DFT results

CoNbSi (space group P4/nmm, tetragonal) was studied in MACE-MPA-0 (machine-learned potential), where its unit cell volume (Z = 2) equals 81.67 Å³ and its volume per atom equals 13.61 Å³.
NaO4Pt3 (space group Pm-3n, cubic) was studied in DFT-r2SCAN, where its unit cell volume (16 atoms) equals 185.3 Å³.
ordered Mg0.25Cd0.25Zn0.5Se (space group Amm2, orthorhombic) was studied in SevenNet-l3i5 (machine-learned potential), where its cell volume equals 437.2 Å³ and its number of atoms in the cell equals 16.
Within DFT-PBEsol, CdSSn (space group P21/m, monoclinic) (remark: doubtful: the cells may differ in a second way, such as a distortion that only some of them made, so their differences needn't come from the stated change) is found to have a unit cell volume (Z = 2) of 146.7 Å³ and a volume per atom of 24.46 Å³.
Pd2PtZn (space group P4/mmm, tetragonal) was studied in DFT-PBEsol, where its volume of the conventional unit cell (4 atoms) equals 57.26 Å³.
Within DFT-HSE06, Ag2GeHgSe2Te2 (space group C2, monoclinic) is found to have a conventional cell volume of 470.1 Å³ and a number of formula units Z of 2.
Ba4CdO5 (space group I4/mmm) was studied in SevenNet-0 (machine-learned potential), where its conventional cell volume (20 atoms) equals 411.7 Å³ and its volume per atom equals 20.59 Å³.
Within DFT-PBEsol, AuCdCsTe2 (space group Cmme, orthorhombic) is found to have a unit cell volume (20 atoms) of 705.8 Å³ and a volume per atom of 35.29 Å³.
Hf3Ni2IrAl3 (space group P-62m) was studied in DFT-r2SCAN, where its cell volume (18 atoms) equals 288.0 Å³ and its volume per atom equals 16.00 Å³.
Within SevenNet-0+D3(BJ) (machine-learned potential), AsO3Y (space group R3m, rhombohedral) is found to have a cell volume V (hexagonal axes) of 264.3 Å³, a number of formula units Z of 3 and a volume per atom of 17.62 Å³.
Within DFT-PBEsol, AgGaMgSe3 (space group Cm, monoclinic) is found to have a volume of the conventional unit cell (Z = 2) of 301.1 Å³.
Within DFT-r2SCAN, CN3NbTi3 (space group P4/mmm, tetragonal) is found to have a cell volume (Z = 1) of 79.83 Å³.
elemental tin (space group P63/mmc, hexagonal) was studied in LAK, where its volume of the conventional unit cell equals 304.3 Å³ and its number of atoms in the cell equals 8.
BrF2Gd (space group R-3m, rhombohedral) was studied in r²SCAN+rVV10, where its unit-cell volume (hexagonal axes, 24 atoms) equals 432.5 Å³.
Within r²SCAN+rVV10, Ba2Br2FH (space group P-4m2, tetragonal) is found to have a cell volume (6 atoms) of 149.0 Å³.
Within r²SCAN+rVV10, Bi4P6Se18 (space group P-1, triclinic) is found to have a cell volume (56 atoms) of 1487 Å³ and a volume per atom of 26.56 Å³.
Within DFT-r2SCAN, TlScCr2O8 (space group P-3m1) is found to have a conventional cell volume of 200.4 Å³ and a number of formula units Z of 1.
SrZn5 (space group P6/mmm) was studied in DFT (LDA), where its unit cell volume (6 atoms) equals 102.1 Å³ and its volume per atom equals 17.01 Å³.
Within MACE-MPA-0 (machine-learned potential), Au2BaInZn (space group I-4m2, tetragonal) is found to have a cell volume of 253.2 Å³, a number of atoms in the cell of 10 and a volume per atom of 25.32 Å³.
Within DFT-PBE, Br2Eu4O3 (space group P-3m1, trigonal) is found to have a cell volume of 200.9 Å³, a number of atoms in the cell of 9 and a volume per atom of 22.32 Å³.
ferric antimonate (space group I41md, tetragonal) was studied in r²SCAN+U, where its cell volume V (Z = 4) equals 266.2 Å³.
Y6SnAs2Te3 (space group C2/m) was studied in r²SCAN+rVV10, where its unit cell volume equals 664.6 Å³, its number of formula units Z equals 2 and its volume per atom equals 27.69 Å³.
AuC2Rb (space group P42/mmc, tetragonal) was studied in PET-OMAD-S (machine-learned potential), where its cell volume equals 209.3 Å³, its number of formula units Z equals 2 and its volume per atom equals 26.17 Å³.
Within DFT-r2SCAN, Cr16LaNb7 (space group P-43m, cubic) is found to have a cell volume V (24 atoms) of 359.0 Å³.